Calculated properties

I41/amd Sn(100) on Pnma CaSc2O4(100) | r²SCAN+rVV10 (remark: this method failed a lab check: work of separation) | ideal work of separation (W_sep) 0.76 J/m2
Cd3V4(PO4)6 in No. 2 | r²SCAN+U | net magnetization 0.0 μB per atom
titanium aluminum arsenide (Ti6AlAs2) in No. 189 | r2SCAN meta-GGA | formation energy from the elements -0.7 eV per atom
cobalt nickel arsenide (CoNiAs2) in No. 164 | r2SCAN meta-GGA | calculated electronic band gap 0.0 eV
GaN channel with an amorphous LaO0.91N0.39 dielectric | r²SCAN with hybrid band edges (remark: a learned potential made the glass) | valence band offset (barrier for holes) -0.686 eV
Cd4Te2SeS in No. 121, Te monovacancy (VTe), at the defect's most favorable μ limit | r²SCAN+rVV10 with HSE06 band edges (remark: further charges may be stable) | energy of formation for net charge +2 with the electron chemical potential at the VBM 0.03 eV | energy of formation for net charge +1 with the electron chemical potential at the VBM 1.09 eV | energy of formation for net charge 0 with the electron chemical potential at the VBM 1.48 eV
C12H14CdCl2N2 in No. 14 | r²SCAN+rVV10 | formation energy from the elements -0.2 eV per atom
lanthanum zinc germanide (LaZnGe) in No. 194 | PET-OMAD-S (machine-learned potential) | min. optical phonon freq. at Γ (imag. as negative) 15.15 cm^-1
Sc3SbO7 in No. 20 | r2SCAN meta-GGA | formation energy from the elements -3.1 eV per atom
TiNi3-type ThPd3, (10-11) face | r2SCAN meta-GGA | surface energy σ 1.5 J/m2
Sr2Mg(BO3)2 in No. 12, at T = 600 K | r2SCAN meta-GGA | frequency ω at which the normalized cumulative κ_L of 100 nm grains reaches 50% 84 cm^-1 | frequency ω at which the normalized cumulative κ_L of 100 nm grains reaches 90% 323 cm^-1
Ca3La4O9 in R3, electrons | r²SCAN + SOC | largest ratio of power factor to scattering time at room temperature 3.1 ×10¹⁰ W/(m K² s) | largest ratio of power factor to scattering time at 600 K 6.9 ×10¹⁰ W/(m K² s) | largest ratio of power factor to scattering time at 900 K 8.9 ×10¹⁰ W/(m K² s)